Calculated properties

formula & symmetry & theory & result \\
\hline
Y$_3$BiMgSe$_3$ & P4/mmm, #123 & r2SCAN+rVV10 & unit cell volume 202.4 Å³; number of formula units Z 1 \\
Cu$_3$TaSe$_4$ & P$\bar{4}$3m, #215 & GGA-PBEsol & volume of the unit cell (8 atoms) 173.7 Å³; volume per atom 21.71 Å³ \\